Simulation summary

Within HISS, Co2CuAl (space group No. 69) (remark: doubtful: the cell isn't fully relaxed) is found to have a volume of the unit cell of 201.8 Å³, a number of atoms in the cell of 16 and a volume per atom of 12.61 Å³.
MoPt2-type VPt2 (space group No. 71) was studied in r²SCAN, where its volume of the unit cell (Z = 2) equals 86.66 Å³ and its volume per atom equals 14.44 Å³.
Ta5Pd (space group No. 2) was studied in SevenNet-0 (machine-learned potential), where its volume of the unit cell equals 107.4 Å³ and its number of formula units Z equals 1.
In2AlGaP2As2 (space group Ima2) was studied in HSE, where its volume of the unit cell equals 774.4 Å³, its number of atoms in the cell equals 32 and its volume per atom equals 24.20 Å³.
Within r²SCAN, zincblende SnC is found to have a volume of the unit cell of 129.5 Å³ and a number of atoms in the cell of 8.
Cs2Ac2HfS6 (space group No. 12) was studied in r2SCAN+rVV10, where its volume of the unit cell (22 atoms) equals 742.7 Å³ and its volume per atom equals 33.76 Å³.
Within r2SCAN+rVV10, Al2TaNbO8 (space group Cm) is found to have a volume of the unit cell of 282.6 Å³ and a number of formula units Z of 2.
Within r2SCAN+rVV10, Al4Si2C5 (space group No. 166) is found to have a volume of the unit cell (hexagonal axes) of 358.1 Å³, a number of formula units Z of 3 and a volume per atom of 10.85 Å³.